Calculated properties

| compound | symmetry | functional | remark | result |
|---|---|---|---|---|
| W2V | P-3m1, No. 164 | PET-OMat-S (machine-learned potential) | - | volume of the conventional unit cell 45.80 Å³; number of atoms in the cell 3 |
| Cu2AgRu | P3m1, No. 156 | PET-OMAD-S (machine-learned potential) | - | volume of the conventional unit cell (Z = 1) 53.36 Å³; volume per atom 13.34 Å³ |
| Al2InN3 | Cmc2_1, No. 36 | DFT (PBEsol) | - | volume of the conventional unit cell 286.2 Å³; number of formula units Z 4 |
| GeSSe | Pmm2, No. 25 | optB88-vdW | doubtful: it relaxed to a cell whose proportions differ from the given one's by over 8% | volume of the conventional unit cell (Z = 1) 75.99 Å³ |